DFT-r2SCAN predicts that CdHfO3 (space group R-3) has a unit-cell volume (hexagonal axes, 30 atoms) of 393.6 Å³ and a volume per atom of 13.12 Å³.